Calculated properties

We ran r²SCAN on magnesium tantalum oxide (Mg4Ta2O9) (space group P3) (remark: doubtful: it includes the strain energy of another functional's geometry) and found that its energy relative to the P-3c1 ordering with 50% unlike pairs is 312.7 meV per atom.